We ran HSE on rhombohedral nickel carbodiimide (R-3m, #166) and found that its unit cell volume (hexagonal axes, 12 atoms) is 120.7 Å³. When monoclinic Sr2Ca2Mg2SbAsP2 (Cm, #8) is calculated with HISS, the unit cell volume is 534.0 Å³ and the number of formula units Z is 2. We ran PET-MAD-S 1.6 (machine-learned potential) on Li4CuNI2 (Immm) and found that its volume of the conventional unit cell (16 atoms) is 319.4 Å³ and its volume per atom is 19.96 Å³. When monoclinic B3O4Cl (C2, #5) is calculated with r2SCAN+rVV10, the volume of the unit cell (Z = 4) is 393.0 Å³. When triclinic LiMg8Mn2ScV3O15 (P1, #1) is calculated with r2SCAN+U, the cell volume V (30 atoms) is 292.2 Å³. We ran GGA-PBEsol on tetragonal ZrNi2Si2 (I4/mmm, #139) and found that its volume of the unit cell (10 atoms) is 134.1 Å³. When CdHgSe2 (Cm) is calculated with r²SCAN, the cell volume is 467.1 Å³ and the number of atoms in the cell is 16. When rhombohedral yttrium oxyfluoride (R-3m, #166) is calculated with DFT-LDA, the volume of the unit cell (hexagonal axes) is 221.7 Å³ and the number of atoms in the cell is 18.